Calculated properties

| crystal | symmetry | functional | result |
|---|---|---|---|
| Rb2CuHgCl6 | I4/mmm | r²SCAN+U+rVV10 | ⟨V_Bader⟩(Rb) 29.0 Å^3; ⟨V_Bader⟩(Cu) 10.7 Å^3; ⟨V_Bader⟩(Hg) 19.6 Å^3; ⟨V_Bader⟩(Cl) 29.9 Å^3 |
| Rb3GaCl6 | Cmc21 | r²SCAN+rVV10 | ⟨V_Bader⟩(Rb) 28.3 Å^3; ⟨V_Bader⟩(Ga) 10.8 Å^3; ⟨V_Bader⟩(Cl) 35.1 Å^3 |
| La2Au3Sb | #69 | r2SCAN | ⟨V_Bader⟩(La) 22.2 Å^3; ⟨V_Bader⟩(Au) 26.3 Å^3; ⟨V_Bader⟩(Sb) 29.2 Å^3 |
| Fe2RhO6 | #136 | r²SCAN+U | ⟨V_Bader⟩(Fe) 7.1 Å^3; ⟨V_Bader⟩(Rh) 10.1 Å^3; ⟨V_Bader⟩(O) 11.2 Å^3 |
| Mn5Ir | #65 | r2SCAN | ⟨V_Bader⟩(Mn) 12.7 Å^3; ⟨V_Bader⟩(Ir) 21.0 Å^3 |
| AgCoPO4 | I-4 | r²SCAN+U | ⟨V_Bader⟩(Ag) 20.9 Å^3; ⟨V_Bader⟩(Co) 11.8 Å^3; ⟨V_Bader⟩(P) 2.8 Å^3; ⟨V_Bader⟩(O) 15.5 Å^3 |
| Sr4Cu3Zn | #25 | r2SCAN | ⟨V_Bader⟩(Sr) 24.3 Å^3; ⟨V_Bader⟩(Cu) 33.5 Å^3; ⟨V_Bader⟩(Zn) 35.1 Å^3 |
| LaAlO3 | C2/c | r2SCAN | ⟨V_Bader⟩(La) 18.6 Å^3; ⟨V_Bader⟩(Al) 3.6 Å^3; ⟨V_Bader⟩(O) 16.7 Å^3 |
| Ca4SbAsO | #107 | r2SCAN | ⟨V_Bader⟩(Ca) 14.3 Å^3; ⟨V_Bader⟩(Sb) 52.4 Å^3; ⟨V_Bader⟩(As) 44.4 Å^3; ⟨V_Bader⟩(O) 16.0 Å^3 |
| MgAu12Al6 | #148 | r2SCAN | ⟨V_Bader⟩(Mg) 6.2 Å^3; ⟨V_Bader⟩(Au) 23.6 Å^3; ⟨V_Bader⟩(Al) 7.1 Å^3 |
| Br3Cl | P-1 | r²SCAN+rVV10 | ⟨V_Bader⟩(Br) 32.4 Å^3; ⟨V_Bader⟩(Cl) 28.5 Å^3 |
| VAl13 | C2/m | r2SCAN | ⟨V_Bader⟩(V) 14.2 Å^3; ⟨V_Bader⟩(Al) 16.1 Å^3 |
| CsRb2PbBr5 | #71 | r²SCAN+rVV10 | ⟨V_Bader⟩(Cs) 44.4 Å^3; ⟨V_Bader⟩(Rb) 29.8 Å^3; ⟨V_Bader⟩(Pb) 23.6 Å^3; ⟨V_Bader⟩(Br) 44.7 Å^3 |
| Na2LuWO4(PO4) | #73 | r2SCAN | ⟨V_Bader⟩(Na) 9.7 Å^3; ⟨V_Bader⟩(Lu) 11.2 Å^3; ⟨V_Bader⟩(W) 11.7 Å^3; ⟨V_Bader⟩(P) 2.7 Å^3; ⟨V_Bader⟩(O) 17.0 Å^3 |
| Ca2Ir2GaSn3 | #8 | r2SCAN | ⟨V_Bader⟩(Ca) 13.8 Å^3; ⟨V_Bader⟩(Ir) 26.4 Å^3; ⟨V_Bader⟩(Ga) 18.2 Å^3; ⟨V_Bader⟩(Sn) 24.5 Å^3 |
| YScInAl | #99 | r2SCAN | ⟨V_Bader⟩(Y) 18.1 Å^3; ⟨V_Bader⟩(Sc) 13.2 Å^3; ⟨V_Bader⟩(In) 31.4 Å^3; ⟨V_Bader⟩(Al) 28.6 Å^3 |
| Ba4Zn3Ga5 | #187 | r2SCAN | ⟨V_Bader⟩(Ba) 30.3 Å^3; ⟨V_Bader⟩(Zn) 25.5 Å^3; ⟨V_Bader⟩(Ga) 29.3 Å^3 |
| La2GaGe6 | #12 | r2SCAN | ⟨V_Bader⟩(La) 22.7 Å^3; ⟨V_Bader⟩(Ga) 17.1 Å^3; ⟨V_Bader⟩(Ge) 22.8 Å^3 |
| NbNi15Si4 | #123 | r2SCAN | ⟨V_Bader⟩(Nb) 11.7 Å^3; ⟨V_Bader⟩(Ni) 10.6 Å^3; ⟨V_Bader⟩(Si) 11.0 Å^3 |
| CaMg8Cu4 | #139 | r2SCAN | ⟨V_Bader⟩(Ca) 15.6 Å^3; ⟨V_Bader⟩(Mg) 9.8 Å^3; ⟨V_Bader⟩(Cu) 37.5 Å^3 |
| BiMnNbO5 | #2 | r²SCAN+U | ⟨V_Bader⟩(Bi) 21.7 Å^3; ⟨V_Bader⟩(Mn) 10.1 Å^3; ⟨V_Bader⟩(Nb) 11.8 Å^3; ⟨V_Bader⟩(O) 15.7 Å^3 |
| Y4Rh2Ir | #166 | r2SCAN | ⟨V_Bader⟩(Y) 16.4 Å^3; ⟨V_Bader⟩(Rh) 32.5 Å^3; ⟨V_Bader⟩(Ir) 27.5 Å^3 |
| CoCrN2 | #122 | r2SCAN | ⟨V_Bader⟩(Co) 10.0 Å^3; ⟨V_Bader⟩(Cr) 8.3 Å^3; ⟨V_Bader⟩(N) 11.6 Å^3 |
| BaCa4Si3 | #123 | r2SCAN | ⟨V_Bader⟩(Ba) 32.1 Å^3; ⟨V_Bader⟩(Ca) 16.7 Å^3; ⟨V_Bader⟩(Si) 47.5 Å^3 |
| RuInSn2 | #63 | r2SCAN | ⟨V_Bader⟩(Ru) 20.1 Å^3; ⟨V_Bader⟩(In) 20.5 Å^3; ⟨V_Bader⟩(Sn) 21.7 Å^3 |
| TiNb10 | #12 | r2SCAN | ⟨V_Bader⟩(Ti) 12.0 Å^3; ⟨V_Bader⟩(Nb) 18.5 Å^3 |
| HoRh | Pm-3m | r2SCAN | ⟨V_Bader⟩(Ho) 15.1 Å^3; ⟨V_Bader⟩(Rh) 23.6 Å^3 |
| Hf3Ti2Ga3 | #193 | r2SCAN | ⟨V_Bader⟩(Hf) 17.6 Å^3; ⟨V_Bader⟩(Ti) 11.9 Å^3; ⟨V_Bader⟩(Ga) 22.8 Å^3 |
| CsAgBiBr6 | #5 | r²SCAN+rVV10 | ⟨V_Bader⟩(Cs) 40.5 Å^3; ⟨V_Bader⟩(Ag) 18.4 Å^3; ⟨V_Bader⟩(Bi) 22.3 Å^3; ⟨V_Bader⟩(Br) 40.8 Å^3 |
| YInGaSn | #47 | r2SCAN | ⟨V_Bader⟩(Y) 16.6 Å^3; ⟨V_Bader⟩(In) 24.9 Å^3; ⟨V_Bader⟩(Ga) 23.2 Å^3; ⟨V_Bader⟩(Sn) 28.4 Å^3 |
| Zr10MoBi5 | #97 | r2SCAN | ⟨V_Bader⟩(Zr) 18.6 Å^3; ⟨V_Bader⟩(Mo) 25.5 Å^3; ⟨V_Bader⟩(Bi) 31.5 Å^3 |
| ScZn4Ga | #191 | r2SCAN | ⟨V_Bader⟩(Sc) 11.1 Å^3; ⟨V_Bader⟩(Zn) 16.5 Å^3; ⟨V_Bader⟩(Ga) 18.7 Å^3 |